First-principles data

monoclinic NaSr2LaS4 (P2/m, monoclinic) was studied in MS0, where its unit cell volume equals 212.0 Å³ and its number of formula units Z equals 1.
Within r²SCAN, Li3Pm2DySe6 (C2/m) is found to have a volume of the conventional unit cell (Z = 2) of 578.2 Å³ and a volume per atom of 24.09 Å³.